| crystal | space group | system | method | remark | result | experiment |
|---|---|---|---|---|---|---|
| RbNpF5 | C2/c, No. 15 | - | r2SCAN | - | formation energy relative to the convex hull 72 meV/atom; cohesive energy Ec 5.06 eV/atom; calculated density 4.06 g/cm³; formation energy with SOC -3.702 eV/atom | - |
| Sc3RuLiAg | I4/mmm, No. 139 | - | LDA | doubtful: it includes the strain energy of another functional's geometry | ΔH_mix relative to Sc3RuAg2 (P4/mmm) and Sc3RuLi2 (P4/mmm) -41.17 meV/atom | - |
| Y2CoRu3P4 | C222, No. 21 | +1% isotropic strain within the (001) plane | PET-OMat-S (machine-learned potential) | - | volume per atom 15.5 Å3/atom | - |
| pyrite-type PtN2 | - | S at the N position (S_{N}), Δμ from equilibrium with the host's decomposition products | r2SCAN with HSE06 band edges | further charges may be stable | ΔHf (EF = E_VBM + Eg/2) 2.14 eV | - |
| BeCdGe2As4 | I-4, No. 82 | n-type conduction | HSE06 + SOC | - | maximum PF/τ at 300 K 8.0 ×10¹⁰ W/(m K² s); maximum PF/τ at 600 K 29 ×10¹⁰ W/(m K² s); maximum PF/τ at 900 K 54 ×10¹⁰ W/(m K² s) | - |
| K2ZnBr4 | P2_1/m, No. 11 | n-type conduction | HSE06 + SOC | - | thermoelectric power at 900 K and a carrier density of 1e+18 cm⁻³ -511 uV/K; thermoelectric power at 900 K and a carrier density of 1e+19 cm⁻³ -315 uV/K; thermoelectric power at 900 K and a carrier density of 1e+20 cm⁻³ -138 uV/K | - |
| GaAs(110) with a Pd7Se2(001) overlayer | - | - | r2SCAN+rVV10 with HSE06 band edges | this method failed a lab check: a barrier's change between two metals on one substrate | Schottky barrier height for electrons 0.83 eV; Schottky barrier height for holes 0.47 eV | - |
| Y2FeO5 | Pnma | at 300 K | r2SCAN+U | - | median heat-carrier speed in the most thermally conductive direction 2.9 km/s; median lifetime of heat-carrying phonons along the direction of highest thermal conductivity 10 ps | - |
| CmCoH4 | Cmcm, No. 63 | - | r2SCAN | - | me* 1.20 m_0 | - |
| Sc2NiPd5 | Pbam, No. 55 | - | r2SCAN | - | Bader partial charge averaged over Sc sites 1.64 e; Bader partial charge averaged over Ni sites -0.13 e; Bader partial charge averaged over Pd sites -0.63 e | - |
| SiGe(110) with an YGe3(021) overlayer | - | - | r2SCAN+rVV10 with HSE06 band edges | this method failed a lab check: a barrier's change between two metals on one substrate | Schottky barrier height for electrons 0.485 eV; Schottky barrier height for holes 0.523 eV | - |
| Co2PtNi3 | Amm2, No. 38 | - | r2SCAN | doubtful: it includes the strain energy of another functional's geometry | enthalpy of formation -0.02 eV/atom | - |
| MnV2O6 | C2/c, No. 15 | - | r2SCAN+U | - | 1D u_rms(Mn) at 0 K 0.046 Å; 1D u_rms(V) at 0 K 0.043 Å; 1D u_rms(O) at 0 K 0.066 Å | - |
| PmO(OH) | P2_1/m, No. 11 | - | HSE06 | 4f levels left out | computed smallest direct band-gap energy Eg,dir 5.54 eV | - |
| Al2Se2S | Imm2, No. 44 | - | r2SCAN+rVV10 and r2SCAN | - | mean longitudinal optical phonon energy 43 meV | - |
| body-centered cubic Ar | - | - | rVV10 | doubtful: two programs disagree under rVV10 | volume per atom 35.3 Å3/atom | - |
| Hf2CuIn | P4/mmm, No. 123 | - | r2SCAN | - | CIE L* 76; CIELAB a* 2; CIE 1976 b* coordinate 7; chroma (C*ab) 7 | - |
| CsLaIr4Si4 | P4/nmm, No. 129 | - | r2SCAN | - | enthalpy of formation -0.82 eV/atom | - |
| zircon-type ZrSiO4 | - | under biaxial strain of +4.5% in the (110) plane, other dimensions fixed | M11-L | - | computed electronic band gap 4.49 eV | unstrained ZrSiO4 (body-centred tetragonal, I41/amd): band gap = 6.5 eV (approximate experimental value) |
| Cu2GaSnTe4 | I-42m, No. 121 | - | r2SCAN+rVV10 | - | Cu 3d contribution to N(EF) in states per eV per Cu atom 0.11; Ga 4s contribution to N(EF) in states per eV per Ga atom 0.020; Ga 4p contribution to N(EF) in states per eV per Ga atom 0.10; Sn 5s contribution to N(EF) in states per eV per Sn atom 0.47; Sn 5p contribution to N(EF) in states per eV per Sn atom 0.11; Te 5s contribution to N(EF) in states per eV per Te atom 0.019 | - |
| ordered ZnSn0.5Ge0.5As2 | I-4, No. 82 | - | r2SCAN+rVV10 | - | volume per atom 23.6 Å3/atom | - |
| CuAlSeS | I212121 | holes | r2SCAN + SOC | - | thermoelectric power at 300 K and a carrier density of 1e+18 cm⁻³ 569 uV/K; thermoelectric power at 300 K and a carrier density of 1e+19 cm⁻³ 376 uV/K; thermoelectric power at 300 K and a carrier density of 1e+20 cm⁻³ 210 uV/K; thermoelectric power at 300 K and a carrier density of 1e+21 cm⁻³ 111 uV/K | - |
| ScGaAlN3 | I4mm, No. 107 | [001] axis strained uniaxially by +1.6% | HSE06 | - | computed minimum vertical band gap 2.001 eV | - |
| amorphous Ge16In12Se72 | - | - | r2SCAN+rVV10 | a learned potential made the glass | harmonic phonon specific heat at 100 K 0.212 kJ/(kg K); harmonic phonon specific heat at 150 K 0.252 kJ/(kg K); harmonic phonon specific heat at 200 K 0.271 kJ/(kg K); harmonic phonon specific heat at 250 K 0.282 kJ/(kg K); harmonic phonon specific heat at 300 K 0.288 kJ/(kg K); harmonic phonon specific heat at 400 K 0.294 kJ/(kg K) | - |